Computed values

With r²SCAN, we obtain for AlTi4Se4S4 [F-43m] a field gradient's asymmetry (Se) of 0.01, a field gradient Vzz (S) of -0.54 ×10²¹ V/m², a field gradient's asymmetry (S) of 0.08, a quadrupole coupling size (S) of 0.898 MHz and a highest NQR line (S) of 0.450 MHz.

With r²SCAN, we obtain for Y6Ge2PS3 [C2/m, no. 12] a calculated band gap of 0.00 eV.